DFT results

Crystal; Space group; System; Functional; Result
PtAlCrO6; P42nm; -; r2SCAN meta-GGA; "shear modulus 118 GPa; Young's modulus 306 GPa; Poisson ratio 0.29; density 7.07 g/cm³; hydrostatic bulk modulus 247 GPa; universal anisotropy index 2.0"
Cs2BaNpO5; Immm; -; r2SCAN meta-GGA; "electron density of states mass 6.2 m_e; effective density of conduction states at 300 K 3.9e+20 per cm³; distance to the next conduction band of its spin 0.01 eV; hole density of states mass 26 m_e; effective density of valence states at 300 K 3.3e+21 per cm³; distance to the next valence band of its spin 0.59 eV"
Ba3(BO3)2; C2/m; -; r2SCAN meta-GGA; "field gradient Vzz (B) 2.64 ×10²¹ V/m²; field gradient's asymmetry (B) 0.11; quadrupole coupling size (B) 2.59 MHz; highest NQR line (B) 1.30 MHz"
1T-CrTe2; -; -; r²SCAN+rVV10; "absorption of a small sphere in water (400 to 700 nm) 16 μm²/μm³; absorption of a small sphere in water (700 to 1350 nm) 12 μm²/μm³"
K3Os(SO2)(CN)4·H2O; P-1; -; r²SCAN+rVV10; "field gradient Vzz (S) 7.54 ×10²¹ V/m²; field gradient's asymmetry (S) 0.31; quadrupole coupling size (S) 12.7 MHz; highest NQR line (S) 6.43 MHz"
MgGeTeO6; P321; -; r²SCAN+U+rVV10; formation energy -1.92 eV/atom
Mg2PdSn; P63/mmc; -; r2SCAN meta-GGA; volume 19.7 Å³/atom
K2CuP; Cmcm; electrons; HSE06 with spin–orbit coupling; "highest power factor over relaxation time (300 K) 4.6 ×10¹⁰ W/(m K² s); highest power factor over relaxation time (600 K) 16 ×10¹⁰ W/(m K² s); highest power factor over relaxation time (900 K) 32 ×10¹⁰ W/(m K² s)"
ZrSnTe; P4/nmm; -; r2SCAN meta-GGA; states at the Fermi level 0.22 per eV per atom
Bi3TeCl7; P3m1; -; r²SCAN+rVV10; "field gradient Vzz (Bi) -50.1 ×10²¹ V/m²; field gradient's asymmetry (Bi) 0.02; quadrupole coupling size (Bi) 512 MHz; highest NQR line (Bi) 85.3 MHz; field gradient Vzz (Te) 6.41 ×10²¹ V/m²; field gradient's asymmetry (Te) 0.00"
RbLiHfS3; Cmcm; at a temperature of 600 K; r2SCAN meta-GGA; "cubic forces at classical thermal displacements percent of harmonic 29; four phonon percent of heat carrying phonons scattering 18; tunnelling percent of conductivity 16"
Zn3STe2; Cc; -; r2SCAN meta-GGA; "hole mass (harmonic mean over directions) 0.320 m_e; highest zone-centre vibration of the computed cell 290.5 cm⁻¹"